Calculated properties

Crystal, Symmetry, Theory, Unit cell volume (Z = 4) [Å³]
LaTiO2N (lanthanum titanium oxynitride), "I2_12_12_1, No. 24", DFT (r2SCAN), 245.8